{"compound": "Na₃AsS₄", "space_group": "I4̄3m", "method": "a fit to the RPA's screening (on r²SCAN's bands)", "screening parameter μ [Å⁻¹]": 1.19}
{"compound": "1T-ZrSe2", "space_group": "P-3m1", "method": "a fit to the RPA's screening (on r²SCAN's bands)", "screening parameter μ [Å⁻¹]": 1.22}
{"compound": "K₂BaSrSb₂", "space_group": "P6̄m2", "method": "a fit to the RPA's screening (on r²SCAN's bands)", "screening parameter μ [Å⁻¹]": 1.12}
{"compound": "orthorhombic SnSe", "space_group": "Pnma", "method": "a fit to the RPA's screening (on r²SCAN's bands)", "screening parameter μ [Å⁻¹]": 1.19}
{"compound": "YBiTe₃", "space_group": "R3̄m", "method": "a fit to the RPA's screening (on r²SCAN's bands)", "screening parameter μ [Å⁻¹]": 1.15}
{"compound": "Zn6S5", "space_group": "I-4m2", "method": "a fit to the RPA's screening (on r²SCAN's bands)", "screening parameter μ [Å⁻¹]": 1.24}
{"compound": "TlIn₃I₄", "space_group": "Pm", "method": "a fit to the RPA's screening (on r²SCAN's bands)", "screening parameter μ [Å⁻¹]": 1.13}
{"compound": "Mg₂SiS₄", "space_group": "I4̄2m", "method": "a fit to the RPA's screening (on r²SCAN's bands)", "screening parameter μ [Å⁻¹]": 1.20}